Calculated properties

formula & symmetry & method & result \\
\hline
C$_7$H$_4$FeN$_3$O$_2$S$_2$ & P$\bar{1}$, triclinic & r²SCAN+rVV10 & C$_{45}$ -1.1 GPa; C$_{46}$ -0.6 GPa; C$_{56}$ -0.8 GPa \\
Dy3NiGaS7 & P63 & r²SCAN and HSE06 & C$_{11}$ 118 GPa; C$_{12}$ 37.3 GPa; C$_{13}$ 48.8 GPa; C$_{33}$ 116 GPa; C$_{44}$ 41.2 GPa \\
Sn$_4$La$_3$Ba$_2$ & P2$_1$/c, monoclinic & r²SCAN & C$_{44}$ 25.7 GPa; C$_{55}$ 27.1 GPa; C$_{66}$ 34.3 GPa; C$_{15}$ -2.9 GPa; C$_{25}$ -0.4 GPa; C$_{35}$ -1.9 GPa \\
MgAs$_2$S$_4$ & C2/m, monoclinic & r²SCAN+rVV10 & C$_{44}$ 18.9 GPa; C$_{55}$ 19.3 GPa; C$_{66}$ 33.6 GPa; C$_{15}$ 6.9 GPa; C$_{25}$ -4.7 GPa; C$_{35}$ 1.9 GPa \\
Na$_2$ZnO$_4$H$_4$ & P2$_1$/c, monoclinic & r²SCAN & C$_{46}$ -2.1 GPa \\
Mg3Zr2TaN6 & C2/m & r²SCAN & C$_{11}$ 333 GPa; C$_{12}$ 114 GPa; C$_{13}$ 136 GPa; C$_{22}$ 461 GPa; C$_{23}$ 75.3 GPa; C$_{33}$ 394 GPa \\
C$_4$H$_{10}$N$_2$O$_{10}$Zn & C2/c, monoclinic & r²SCAN+rVV10 & C$_{11}$ 46.3 GPa; C$_{12}$ 28.9 GPa; C$_{13}$ 22.8 GPa; C$_{22}$ 31.6 GPa; C$_{23}$ 30.8 GPa; C$_{33}$ 41.7 GPa \\
VAg$_2$SrS$_4$ & I222, orthorhombic & r²SCAN & C$_{11}$ 89.8 GPa; C$_{12}$ 47.6 GPa; C$_{13}$ 38.9 GPa; C$_{22}$ 70.4 GPa; C$_{23}$ 33.3 GPa; C$_{33}$ 62.0 GPa \\